First-principles data

Compound & Space group & Theory & Result \\
\hline
tetragonal BaLa$_2$Sc$_2$Ru$_2$As$_2$O$_5$ & I4/mmm & DFT (r2SCAN) & logarithmic moment ω$_{log}$ of the Eliashberg spectral function at the r2SCAN level 11.7 meV; clean-limit London penetration depth (r2SCAN) 128 nm; r2SCAN superconducting coherence length in the clean limit 56 nm; Fermi-surface variation of the superconducting energy gap Δ calculated with r2SCAN 15 %; λ$_{ep}$⟨(ħω)²⟩ with the r²SCAN functional 252 meV² \\
orthorhombic Ti$_3$Co$_3$Al & Cmcm & DFT (r2SCAN) & logarithmic moment ω$_{log}$ of the Eliashberg spectral function at the r2SCAN level 18.0 meV; London magnetic penetration depth of the defect-free crystal 77 nm; r2SCAN superconducting coherence length in the clean limit 569 nm; λ$_{ep}$⟨(ħω)²⟩ with the r²SCAN functional 206 meV² \\
Nb$_4$SiC$_3$ MAX phase & - & DFT (r2SCAN) & logarithmic moment ω$_{log}$ of the Eliashberg spectral function at the r2SCAN level 24.8 meV; clean-limit London penetration depth (r2SCAN) 64 nm; r2SCAN superconducting coherence length in the clean limit 30 nm; Fermi-surface variation of the superconducting energy gap Δ calculated with r2SCAN 21 %; λ$_{ep}$⟨(ħω)²⟩ with the r²SCAN functional 1116 meV² \\